First-principles data

Crystal  Space group  Functional  Result
Ca2Sn3O8 (calcium tin oxide)  C2/m  r2SCAN+rVV10  G 52 GPa; E-modulus 136 GPa
intermetallic Pd3Au3In2  Pmmm  r2SCAN  G 33.9 GPa; E-modulus 94.6 GPa; Poisson's ratio (μ) 0.39; density 13.9 g/cm³; modulus of hydrostatic compression 148 GPa; universal anisotropy index A^U 0.43